pyrite-type MgTe2 (space group Pa-3) was studied in r2SCAN+rVV10, where its bulk modulus K equals 44 GPa.

Within PBEsol, the (110) face of Au2Yb (space group I4/mmm) (thickness t = 7.8 Å) is found to have an E_vac − E_F of 3.55 eV.